Computed values

We ran LDA on Fe2Ni3Ag in P4/mmm (remark: another spin order may be lower) and found that its total magnetization is 6.45 μB per formula unit. We ran HSE06 on Hf2Sn3O10 in #65 and found that its total spin moment is 0.00 μB/formula unit. When B19 MgCd is calculated with r2SCANh, the total magnetic moment per formula unit is 0.00 μB. We ran rev-vdW-DF2 on OsN2Br2 in #71 and found that its net magnetic moment is 0.00 μB/formula unit. We ran r2SCAN+rVV10 on RbNbO3 in #99 and found that its total magnetic moment per formula unit is 0.00 μB. When L12 MnNi3 in #221 is calculated with TPSS, the total spin moment is 4.95 μB/formula unit. When LiNbO2 in #160 is calculated with r2SCAN, the net magnetic moment is 0.00 μB per formula unit. When Sr4CaO5 in #87 is calculated with r2SCAN, the total magnetic moment per formula unit is 0.00 μB.